Simulation summary

Within PET-OMat-S (machine-learned potential), YAlN₂ (C2) is found to have a unit cell volume (24 atoms) of 339.1 Å³ and a volume per atom of 14.13 Å³.